DFT results

Task: estimate the DFT-LDA result for BaAgP (space group P63/mmc).
Answer: volume of the unit cell (Z = 2) 146.4 Å³ and volume per atom 24.40 Å³

Task: estimate the PET-MAD-S 1.6 (machine-learned potential) result for Cu6SnGe (copper tin germanide) (space group Pmm2, orthorhombic).
Answer: conventional cell volume 105.5 Å³ and number of formula units Z 1

Task: estimate the revTPSS result for LuCo3B2 (lutetium cobalt boride) (space group P6/mmm, hexagonal).
Answer: unit cell volume (6 atoms) 60.02 Å³ and volume per atom 10.00 Å³

Q: What does r2SCAN+rVV10 give for GaBiS (space group R-3m)?
A: The unit cell volume (hexagonal axes) is 434.4 Å³, the number of formula units Z is 6 and the volume per atom is 24.13 Å³.

Task: estimate the mBEEF result for TaRhCo4 (space group F-43m).
Answer: unit cell volume 289.1 Å³, number of atoms in the cell 24 and volume per atom 12.05 Å³

Task: estimate the r²SCAN result for BaAuGe (barium gold germanide) (space group P63/mmc, hexagonal).
Answer: cell volume 169.4 Å³ and number of formula units Z 2

Task: estimate the MS1 result for chalcopyrite cadmium silicon arsenide.
Answer: unit cell volume (16 atoms) 385.2 Å³

Q: What does r²SCAN give for KClF2 (space group R-3m, rhombohedral)?
A: The conventional cell volume (hexagonal axes) is 274.2 Å³ and the number of atoms in the cell is 12.

Task: estimate the HISS+SOC result for KInIBr2 (space group P1, triclinic).
Answer: cell volume V (Z = 2) 394.4 Å³

Task: estimate the r²SCAN result for CsCuTeO3 (space group C2/m, monoclinic).
Answer: cell volume (Z = 4) 518.6 Å³ and volume per atom 21.61 Å³

Task: estimate the r²SCAN result for CaHOF (space group R3m, rhombohedral).
Answer: unit-cell volume (hexagonal axes) 164.2 Å³ and number of atoms in the cell 12

Task: estimate the PET-OMat-S (machine-learned potential) result for W2RuIrO8 (space group Cmm2).
Answer: unit cell volume 275.9 Å³, number of formula units Z 2 and volume per atom 11.49 Å³

Task: estimate the HSE result for BiAlTeO6 (space group P312, trigonal).
Answer: unit-cell volume 111.6 Å³ and number of atoms in the cell 9

Q: What does r2SCAN+rVV10 give for AgZnNbSe4 (silver zinc niobium selenide) (space group P-42m, tetragonal)?
A: The unit cell volume (7 atoms) is 195.7 Å³.

Q: What does r2SCAN-L give for intermetallic HfZrAl (space group P63/mmc, hexagonal)?
A: The volume of the unit cell is 120.4 Å³ and the number of formula units Z is 2.

Task: estimate the GGA-PBEsol result for SrMoF6 (strontium molybdenum fluoride) (space group I4/m, tetragonal).
Answer: unit cell volume 328.2 Å³ and number of atoms in the cell 16